Computed values

- Y2SiO4(CO3) (P-1, no. 2): r²SCAN (remark: without LO-TO splitting) highest phonon wavenumber at q = 0 (without LO–TO splitting) 1480 cm⁻¹
- LiCu3TiTe4 (P-43m, no. 215), +4.5% (111) biaxial strain, out-of-plane dimension fixed: HSEsol+SOC (remark: without LO-TO splitting) highest phonon wavenumber at q = 0 (without LO–TO splitting) 295 cm⁻¹